Simulation summary

* CaSc2Te4 (No. 10): r²SCAN + spin-orbit coupling (remark: The undoped crystal's own electrons and holes change the coefficient by 10 μV/K or more up to 10¹⁸ per cm³ at 300 K, up to 10¹⁹ at 600 K and up to 10²⁰ at 900 K, and the second set's often at heavier doping and lower temperature too. Those values hang on the gap, and on giving electrons and holes the same relaxation time. r2SCAN usually makes a gap too narrow. HSE06 gives these bands a gap of 0.54 eV) S (undoped, τ ∝ 1/DOS, 300 K) 294 μV K⁻¹, S (undoped, τ ∝ 1/DOS, 600 K) 166 μV K⁻¹, S (undoped, τ ∝ 1/DOS, 900 K) 117 μV K⁻¹
* NbVO4 (No. 15): r²SCAN+U shifted to the HSE06 gap theoretical E_onset − E_g 0.14 eV, direct optical absorption onset E_onset at 10 μm⁻¹ 2.67 eV, α_dir(589 nm) 0.00 per μm, ideal solar cell efficiency η (thickness L = 0.5 μm, direct absorption) 15.0 %
* FeCl2 (No. 12): r²SCAN+U+rVV10 3d orbital population per Fe atom (occupied states) 6.2, occupied Fe 3d band centre relative to the VBM -3.52 eV, 3p orbital population per Cl atom (occupied states) 5.6, occupied Cl 3p band centre relative to the VBM -2.85 eV
* LaMgIn5 (No. 123): DFT (r2SCAN) average Bader charge of La 1.26 e, average Bader charge of Mg 1.50 e, average Bader charge of In -0.55 e
* Mg2CoV2O8 (No. 64): r²SCAN+U and HSE06 largest ω_LO among the polar modes 958 cm-1
* LiCuMnCl4 (Imma): r²SCAN+U mean Bader basin volume V_Bader of Li 3.6 Å3, mean Bader basin volume V_Bader of Cu 15.1 Å3, mean Bader basin volume V_Bader of Mn 11.3 Å3, mean Bader basin volume V_Bader of Cl 27.4 Å3
* film of Mo (110) on Zr-terminated CaZrO3 (010): r²SCAN+rVV10 (remark: this method failed a lab check: a work of adhesion's change between two substrates) separation work 1.91 J m⁻², adhesion work (no more than twice the surface energy of the metal) 1.91 J m⁻², Young–Dupré contact angle 116 degrees
* Y2RuRhAl (Imm2): DFT (r2SCAN) mean Bader basin volume V_Bader of Y 15.7 Å3, mean Bader basin volume V_Bader of Ru 29.3 Å3, mean Bader basin volume V_Bader of Rh 28.1 Å3, mean Bader basin volume V_Bader of Al 11.2 Å3